(001)-oriented Bi₂Ca₂O₂S₃ surface [C2/m], terminated by a half-occupied layer of S over Bi, from the bulk band edges | HSE06 | E_vac − E_CBM 3.01 eV